Simulation summary

## trigonal CaAs2O6 in P-31m, C-for-O substitution, in the growth regime where the defect forms most readily
r2SCAN with HSE06 band edges results
remark: further charges may be stable
E_form (EF at midgap): 6.06 eV